First-principles data

formula & space group & case & functional & 50% thermal conductivity accumulation frequency at 100 nm grain size [cm-1] & 90% thermal conductivity accumulation frequency at 100 nm grain size [cm-1] \\
\hline
AgSc5S8 & F-43m & at 600 K & DFT-r2SCAN & 48 & 181 \\